{"formula": "Al31SiO48", "sg": "R3", "xc": "DFT-r2SCAN", "in-plane strain for the best simple symmetry-conserving match to (111)-oriented SrTiO3 [%]": 0.3}